- silver metatitanate [C2/m, no. 12]: r2SCAN magnetic moment 0.00 μB per formula unit